Calculated properties

CsCdClBr2 (P21/m) / r²SCAN / ⟨d⟩ from the Cs site to its 8 NNs: 3.663 Å